DFT results

With PET-OMat-S (machine-learned potential), we obtain for orthorhombic Cu3AlCo3 (Imm2, no. 44) a volume of the unit cell of 164.1 Å³, a number of formula units Z of 2 and a volume per atom of 11.72 Å³.
With r²SCAN, we obtain for monoclinic ordered Na0.5Li0.5HS (C2, no. 5) a conventional cell volume (12 atoms) of 219.0 Å³ and a volume per atom of 18.25 Å³.
With r²SCAN+rVV10, we obtain for hexagonal Bi3Sr5 (P63/mcm, no. 193) a cell volume V (16 atoms) of 605.9 Å³ and a volume per atom of 37.87 Å³.
With r²SCAN, we obtain for HoNi5Si2 (Immm) a conventional cell volume of 207.7 Å³ and a number of atoms in the cell of 16.
Calculations on cubic Sc3LaP4 (Pm-3m, no. 221) with GGA-PBEsol yield a unit cell volume (8 atoms) of 163.9 Å³.
Calculations on orthorhombic lithium metagallate (LiGaO2) (Pnma, no. 62) with r²SCAN+rVV10 yield a unit cell volume of 165.4 Å³ and a number of atoms in the cell of 16.
With GGA-PBEsol, we obtain for tetragonal RuTaN (P4/nmm, no. 129) a volume of the unit cell (6 atoms) of 70.62 Å³.
Calculations on orthorhombic ordered Sn0.5Si0.5O2 (F222, no. 22) with GGA-PBE yield a conventional cell volume of 853.8 Å³ and a number of atoms in the cell of 48.
With DFT-LDA, we obtain for tetragonal Ga4PBiSb2 (P-42m, no. 111) a cell volume V (Z = 1) of 212.4 Å³ and a volume per atom of 26.54 Å³.
Calculations on rhombohedral ZrSi3CGe3 (R3m, no. 160) with MACE-MPA-0 (machine-learned potential) yield a volume of the conventional unit cell (hexagonal axes) of 476.1 Å³, a number of atoms in the cell of 24 and a volume per atom of 19.84 Å³.
With r²SCAN, we obtain for NbB2 (R-3m) a cell volume (hexagonal axes) of 177.7 Å³, a number of formula units Z of 6 and a volume per atom of 9.870 Å³.
Calculations on triclinic thionyl difluoride (SOF2) (P1, no. 1) with r²SCAN+D3(BJ) yield a volume of the unit cell of 63.20 Å³, a number of atoms in the cell of 4 and a volume per atom of 15.80 Å³.